{"formula": "cubic TiW3", "sg": "No. 225", "xc": "Eliashberg theory (on r²SCAN's linear response, with PBEsol's spin-orbit correction)", "Sommerfeld coefficient γ in r2SCAN, with any correction for spin-orbit coupling [mJ/(mol K²)]": 10.48, "superconducting temperature by anisotropic Eliashberg theory in r2SCAN, with any correction for spin-orbit coupling [K]": 0.2, "electron-phonon coupling λ": 0.37, "superconducting temperature by isotropic Eliashberg theory [K]": 0.2, "London penetration depth without defects in r2SCAN, with any correction for spin-orbit coupling [nm]": 32, "coherence length without defects in r2SCAN, with any correction for spin-orbit coupling [nm]": 3858}
{"formula": "orthorhombic Sr2Ag5Al5", "sg": "No. 47", "xc": "r²SCAN with the coupling to phonons", "Sommerfeld coefficient γ in r2SCAN, with any correction for spin-orbit coupling [mJ/(mol K²)]": 14.85}
{"formula": "monoclinic Sc2Mo2C3", "sg": "No. 12", "case": "spin-orbit: if heavy", "xc": "r²SCAN with the coupling to phonons", "Sommerfeld coefficient γ in r2SCAN, with any correction for spin-orbit coupling [mJ/(mol K²)]": 6.23}
{"formula": "tetragonal Nb2Te", "sg": "No. 129", "xc": "Eliashberg theory (on r²SCAN's linear response, with PBEsol's spin-orbit correction)", "Sommerfeld coefficient γ in r2SCAN, with any correction for spin-orbit coupling [mJ/(mol K²)]": 14.69, "superconducting temperature by anisotropic Eliashberg theory in r2SCAN, with any correction for spin-orbit coupling [K]": 10.9, "electron-phonon coupling λ": 1.11, "superconducting temperature by isotropic Eliashberg theory [K]": 10.4, "spread of the superconducting gap over the Fermi surface in r2SCAN, with any correction for spin-orbit coupling [%]": 48, "London penetration depth without defects in r2SCAN, with any correction for spin-orbit coupling [nm]": 130}
{"formula": "rhombohedral Al3B4", "sg": "No. 166", "case": "spin-orbit: if heavy", "xc": "r²SCAN with the coupling to phonons", "Sommerfeld coefficient γ in r2SCAN, with any correction for spin-orbit coupling [mJ/(mol K²)]": 3.62}
{"formula": "orthorhombic Y3Mg5", "sg": "No. 65", "xc": "r²SCAN with the coupling to phonons", "Sommerfeld coefficient γ in r2SCAN, with any correction for spin-orbit coupling [mJ/(mol K²)]": 15.51}
{"formula": "La2NiN", "sg": "Cmcm", "xc": "r²SCAN with the coupling to phonons", "Sommerfeld coefficient γ in r2SCAN, with any correction for spin-orbit coupling [mJ/(mol K²)]": 7.60}
{"formula": "cubic Sc2RhAl", "sg": "No. 225", "case": "spin-orbit: if heavy", "xc": "r²SCAN with the coupling to phonons", "Sommerfeld coefficient γ in r2SCAN, with any correction for spin-orbit coupling [mJ/(mol K²)]": 6.39}
{"formula": "tetragonal ZrNbC2", "sg": "No. 123", "case": "spin-orbit: if heavy", "xc": "r²SCAN with the coupling to phonons", "Sommerfeld coefficient γ in r2SCAN, with any correction for spin-orbit coupling [mJ/(mol K²)]": 4.97}
{"formula": "Ti3Ru3AsP2", "sg": "P3", "case": "spin-orbit: if heavy", "xc": "r²SCAN with the coupling to phonons", "Sommerfeld coefficient γ in r2SCAN, with any correction for spin-orbit coupling [mJ/(mol K²)]": 67.65}
{"formula": "tetragonal Nb4CoSi", "sg": "No. 124", "xc": "r²SCAN with the coupling to phonons", "Sommerfeld coefficient γ in r2SCAN, with any correction for spin-orbit coupling [mJ/(mol K²)]": 23.06}